Compound; Space group; Case; Functional; Remark; Result
YSiSe₃; P2₁/c; -; r2SCAN; -; "energy above the convex hull 28 meV atom⁻¹; cohesion energy 4.58 eV per atom; D_calc 4.79 g/cm^3"
AlB2P3; P3m1; at 8 GPa; GW (G0W0@r²SCAN); -; calculated energy gap 0.75 eV
Th₃Ga₂; P4/mbm; -; r2SCAN; -; "plasma frequency ωp 2.96 eV; Fermi-surface rms average of vF 3.04 ×10⁵ m/s; ρλ 18.6 ×10⁻¹⁶ Ω m²; minimum plasma energy ħω_p 2.95 eV; maximum plasma frequency 2.98 eV; ρλ product along the best axis 18.5 ×10⁻¹⁶ Ω m²"
α-W(100) deposited on RhSi(100), coincidence cell 4; -; -; r²SCAN+rVV10; -; "work per unit area to separate the interface into two free surfaces 4.81 J m-2; shortest nearest-neighbor distance across the interface 2.53 Å"
Mg₁₇Al₁₁Ge; Cm; -; r2SCAN; -; K0 54 GPa
LaNiPtSb₂; P4/nmm; -; r2SCAN; -; worst-axis ρ0λ 32.8 ×10⁻¹⁶ Ω m²
Mg₂Be₄CO₄; I4/mmm; temperature: 300; HSE06; -; "average lattice thermal conductivity without isotope scattering at room temperature from the Boltzmann transport equation using HSE06 28.97 W/(m·K); 4ph share of the total scattering rate of heat-carrying phonons at room temperature (HSE06 phonon BTE) 7.1 %; phonon mean-free-path at a normalised accumulated thermal conductivity of 0.5 at room temperature (Peierls–Boltzmann equation, HSE06) 37.3 nm"
ordered Sc₂Te₂.₅S₀.₅; C2/m; at 300 K; r²SCAN+rVV10; -; "median heat-carrier speed in the least thermally conductive direction 1.4 km s⁻¹; median lifetime of phonons carrying heat along the worst-conducting direction 24 ps"
SrCu₂O₄; I4₁/a; C on the O site (C(O)), in equilibrium with the phases into which the crystal would decompose; r²SCAN with HSE06 band edges; further charges may be stable; ΔHf (EF = E_VBM + Eg/2) 5.94 eV
In3AlAs2P2; P3m1; -; HSE06; -; calculated minimum vertical band gap 1.297 eV
Sc₄Ir₂PdZn; R3̄m; -; r2SCAN; -; "Zn 3d electron count per atom (filled states) 9.9; barycentre of the filled part of the Zn 3d band referenced to the Fermi energy -7.66 eV"
CoAlSi; F4̄3m; -; r2SCAN; -; "shear modulus G 61.5 GPa; Young's modulus E 163 GPa; Poisson coefficient 0.33; D_calc 4.67 g/cm^3; bulk modulus (K) 160 GPa; AU 0.03"